We ran LDA on Al2In2N3P [P3m1] and found that its cell volume V (8 atoms) is 115.0 Å³ and its volume per atom is 14.38 Å³.
We ran r²SCAN on Rh3Sr [R-3m] and found that its volume of the unit cell (hexagonal axes, Z = 9) is 657.4 Å³.
We ran MACE-MPA-0 (machine-learned potential) on NbScO2 [R-3m] and found that its conventional cell volume (hexagonal axes) is 135.8 Å³ and its number of formula units Z is 3.
We ran r²SCAN on Ba4P2O [I4/mmm] and found that its conventional cell volume is 445.2 Å³, its number of atoms in the cell is 14 and its volume per atom is 31.80 Å³.
When OsBa2H6 [Fm-3m] is calculated with r²SCAN, the volume of the conventional unit cell is 523.0 Å³ and the number of formula units Z is 4.
We ran PBE on rh-In2O3 and found that its cell volume V (hexagonal axes) is 398.3 Å³ and its number of formula units Z is 6.
We ran PBEsol on GaB2As3 [P6_3mc] and found that its unit cell volume is 196.1 Å³ and its number of atoms in the cell is 12.
We ran r²SCAN on Ba2CuP2O8 [C2/m] and found that its unit cell volume (26 atoms) is 416.8 Å³.
We ran r²SCAN+rVV10 on GaSrH5 [P4/nmm] and found that its volume of the conventional unit cell is 173.9 Å³ and its number of formula units Z is 2.
When GaAuCa [Pnma] is calculated with r²SCAN, the cell volume is 254.4 Å³ and the number of formula units Z is 4.
We ran r²SCAN+rVV10 on PtNa2O3 [C2/m] and found that its volume of the conventional unit cell is 264.7 Å³ and its number of atoms in the cell is 24.
When Rh2PdTe6 [C2/m] is calculated with r²SCAN+rVV10, the unit cell volume (Z = 2) is 439.0 Å³ and the volume per atom is 24.39 Å³.